First-principles data

At the HSE06 level, IrNbCa2O6 in Fm-3m shows a formation enthalpy of -2.41 eV/atom. At the PET-OMAD-S (machine-learned potential) level, BaMgPb in No. 62 shows a formation enthalpy of -0.50 eV/atom. According to PBEsol, UNi$_{6}$Ge$_{6}$ in No. 191 has a formation enthalpy of -0.30 eV/atom. At the revPBE+D3 level, BaMn2Sb2 in I4/mmm (remark: D3 may have made this false) shows a formation enthalpy of -0.58 eV/atom. At the r2SCAN level, TaRhP in No. 189 shows a formation enthalpy of -0.84 eV/atom. According to r2SCAN, Lu$_{3}$SbO$_{7}$ in No. 2 has a formation enthalpy of -3.20 eV/atom. At the r2SCAN level, Na$_{2}$MgRh$_{2}$O$_{6}$ in No. 12 shows a formation enthalpy of -1.55 eV/atom. At the r2SCAN level, Pd$_{3}$Zn$_{10}$ in No. 8 shows a formation enthalpy of -0.35 eV/atom. According to revTPSS, calcite-type VBO$_{3}$ has a formation enthalpy of -2.35 eV/atom. According to r2SCAN, Ca$_{3}$Fe$_{4}$Ge$_{4}$ in No. 217 has a formation enthalpy of -0.34 eV/atom. At the HSE06 level, Sc2InAlC in P4/mmm (remark: doubtful: it includes the strain energy of another functional's geometry) shows a formation enthalpy of -0.58 eV/atom. At the PET-OMAD-S (machine-learned potential) level, Be$_{3}$CdZn$_{3}$Se$_{7}$ in No. 160 shows a formation enthalpy of -0.66 eV/atom. According to r2SCAN+rVV10, C$_{12}$H$_{18}$BBrN$_{3}$P in No. 2 has a formation enthalpy of -0.04 eV/atom. According to r2SCAN, Ni$_{2}$IrPt in No. 166 has a formation enthalpy of -0.04 eV/atom. At the r2SCAN level, Y$_{2}$Pd$_{5}$Cu$_{5}$ in No. 47 shows a formation enthalpy of -0.50 eV/atom. According to r2SCAN+rVV10, FrYCdS3 in Cmcm has a formation enthalpy of -1.68 eV/atom.